[r2SCAN] intermetallic CaW₂Al₄ (space group No. 139): hull distance = 46 meV/atom, cohesive energy Ec = 4.82 eV per atom, density of states at the Fermi level = 0.51 per eV per atom, band-structure Sommerfeld coefficient γ_band = 8.33 mJ/(mol K²), crystal density = 7.08 g cm⁻³, ΔEf with SOC = -0.186 eV per atom
[r2SCAN+U+rVV10] K₂AgNiBr₆ (potassium silver nickel bromide) (space group No. 87): hull distance = 42 meV/atom, density of states at the Fermi level = 0.09 per eV per atom, band-structure Sommerfeld coefficient γ_band = 2.2 mJ/(mol K²), crystal density = 4.33 g cm⁻³
[PBEsol+DMFT] intermetallic Pt₇Ni (space group No. 139) (remark: not the ground state): Sommerfeld coefficient = 31.848 mJ/(mol K²)
[PBEsol+DMFT] ordered NbAs₀.₅P₀.₅ (space group No. 160), in the Hf₂AsP lattice: Sommerfeld coefficient = 4.838 mJ/(mol K²)